Computed values

We ran HSE on a barium–calcium defect pair (Ba_Hf–Ca_Hf) in monoclinic HfO2 (remark: the host may rearrange around Ba_Hf–Ca_Hf(+1); a lower state of Ba_Hf–Ca_Hf(+1) may be missing; the host may rearrange around Ba_Hf(+1); a lower state of Ba_Hf(+1) may be missing; the host may rearrange around Ca_Hf(0)) and found that its binding energy (positive if they attract) (Ba_Hf(+1) + Ca_Hf(0) → Ba_Hf–Ca_Hf(+1)) is 1.82 eV.
When a gallium–oxygen divacancy (V_Ga–V_O) in β-Ga2O3 is calculated with HSE (remark: a lower state of v_Ga–v_O(+2) may be missing; v_Ga–v_O can rearrange into a lower defect; v_Ga can rearrange into a lower defect), the binding energy (positive if they attract) (v_Ga(0) + v_O(+2) → v_Ga–v_O(+2)) is 2.13 eV.
When a fluorine–vacancy defect pair (F_O–V_Ge) in quartz-type GeO2 is calculated with r²SCAN (remark: F_O–v_Ge(+1) can rearrange into a lower defect; F_O–v_Ge can rearrange into a lower defect; v_Ge can rearrange into a lower defect), the binding energy (positive if they attract) (F_O(+1) + v_Ge(0) → F_O–v_Ge(+1)) is 2.42 eV.
When N on O's site next to Si on Zn's site in wurtzite ZnO (P63mc) is calculated with HSE, the binding energy (positive if they attract) (Fermi level at mid-gap) is 1.58 eV, the binding energy (positive if they attract) (Fermi level at the conduction band's bottom) is 1.70 eV and the binding energy (positive if they attract) (between neutral defects) is 2.84 eV.
When a carbon–chlorine defect pair (C_O–Cl_O) in m-ZrO2 is calculated with PBE0 (remark: a level of C_O–Cl_O may be missing), the binding energy (positive if they attract) (C_O(+3) + Cl_O(+1) → C_O–Cl_O(+4)) is -0.11 eV, the binding energy (positive if they attract) (C_O(+2) + Cl_O(+1) → C_O–Cl_O(+3)) is 0.34 eV, the binding energy (positive if they attract) (C_O(-2) + Cl_O(+1) → C_O–Cl_O(-1)) is 0.66 eV and the binding energy (positive if they attract) (C_O(-2) + Cl_O(0) → C_O–Cl_O(-2)) is 0.36 eV.
When Ga on In's site next to N on O's site in bixbyite In2O3 (Ia-3) is calculated with HSE (remark: the host may rearrange around Ga_In–N_O(+4)), the binding energy (positive if they attract) (Ga_In(0) + N_O(+4) → Ga_In–N_O(+4)) is 0.55 eV.
We ran r²SCAN on an arsenic–magnesium defect pair (As_Si–Mg_Si) in α-quartz SiO2 (No. 154) (remark: the host may rearrange around As_Si–Mg_Si(+2); the host may rearrange around Mg_Si(+1); a lower state of Mg_Si(+1) may be missing) and found that its binding energy (positive if they attract) (As_Si(+1) + Mg_Si(+1) → As_Si–Mg_Si(+2)) is 0.29 eV.
When a sulfur–vacancy defect pair (S_N–V_N) in cubic BN (No. 216) is calculated with r²SCAN (remark: S_N–v_N can rearrange into a lower defect; v_N can rearrange into a lower defect), the binding energy (positive if they attract) (S_N(+1) + v_N(+1) → S_N–v_N(+2)) is -0.19 eV and the binding energy (positive if they attract) (S_N(+1) + v_N(0) → S_N–v_N(+1)) is 1.14 eV.